DFT results

At the r²SCAN level, Li2Ti6O13 (#12) shows an elastic constant (C44) of 59.3 GPa, an elastic constant (C55) of 52.7 GPa, an elastic constant (C66) of 8.1 GPa, an elastic constant (C15) of 10.9 GPa, an elastic constant (C25) of 3.9 GPa and an elastic constant (C35) of 18.3 GPa.